- CdGa4Sb4S in R3m, (11-20) surface, ending in CdGa4Sb4S over CdGa4Sb4S, from the bulk band edges: r²SCAN+rVV10 surface IP 4.68 eV
- (102)-oriented Pb<sub>2</sub>As<sub>3</sub>O<sub>6</sub>Br surface in P2<sub>1</sub>/m, #11, terminated by Pb over O, from the bulk band edges: DFT-r2SCAN surface IP 5.68 eV
- (10-14)-oriented CaFe<sub>2</sub>Sb<sub>2</sub>(PO<sub>4</sub>)<sub>6</sub> surface in R-3, #148, terminated by half a layer of O over 2 O and FeSb, from the bulk band edges: DFT-HSE06 surface IP 8.79 eV
- (1-11)-oriented CdC<sub>12</sub>N<sub>2</sub>H<sub>10</sub>Br<sub>2</sub> surface in P-1, #2, terminated by 2 H over CdC<sub>12</sub>N<sub>2</sub>H<sub>6</sub>Br<sub>2</sub>, from the bulk band edges: DFT-HSE06 surface IP 6.81 eV
- (310)-oriented quadruple perovskite CaCu<sub>3</sub>Mn<sub>4</sub>O<sub>12</sub> surface in Im-3, #204, terminated by Cu (out of Cu<sub>2</sub>Mn<sub>2</sub>) over 3 O, from the bulk band edges: DFT-HSE06 surface IP 6.43 eV
- YSc2N3 in P21/m, (100) surface, 5.6 Å film: DFT (LDA) surface IP 3.31 eV
- (0001)-oriented SrGeTeO<sub>6</sub> surface in P312, #149, terminated by half a layer of Sr over 3 O, from the bulk band edges: DFT-r2SCAN surface IP 4.77 eV
- C12H12CdI2N6 in P-1, (001) surface, ending in H over CN, from the bulk band edges: DFT-HSE06 surface IP 5.73 eV
- MoSeTe, sheet: WC (remark: doubtful) IP 4.81 eV
- (2-1-14)-oriented MgInGaF<sub>6</sub> surface in P312, #149, terminated by MgInGaF<sub>6</sub> over MgInGaF<sub>6</sub>, from the bulk band edges: DFT-HSE06 surface IP 7.09 eV
- (110)-oriented Nd<sub>3</sub>TaO<sub>7</sub> surface in C222<sub>1</sub>, #20, terminated by O over O and 2 O, from the bulk band edges: DFT-r2SCAN (remark: 4f levels left out) surface IP 6.80 eV
- (011)-oriented Ho<sub>2</sub>Zn(SO<sub>4</sub>)<sub>2</sub>(TeO<sub>3</sub>)<sub>2</sub> surface in P-1, #2, terminated by O over half a layer of S<sub>2</sub>O<sub>2</sub>, O, O and Ho, from the bulk band edges: DFT-HSE06 (remark: 4f levels left out) surface IP 10.53 eV
- (001)-oriented NaNd<sub>2</sub>IrO<sub>6</sub> surface in P2<sub>1</sub>/c, #14, terminated by 2 O over NaIr, from the bulk band edges: DFT-HSE06 (remark: 4f levels left out) surface IP 5.79 eV
- (110)-oriented Cu<sub>2</sub>ZnSiSe<sub>3</sub>S surface in Cm, #8, terminated by half a layer of Zn over Se, from the bulk band edges: DFT-HSE06 surface IP 5.54 eV
- (100)-oriented monoclinic SiP<sub>2</sub>O<sub>7</sub> surface, terminated by 2 O over O and O, from the bulk band edges: DFT-r2SCAN surface IP 9.36 eV
- anglesite (PbSO<sub>4</sub>), (210)-oriented surface, terminated by O over O and PbSO<sub>2</sub>, from the bulk band edges: DFT-HSE06 surface IP 8.46 eV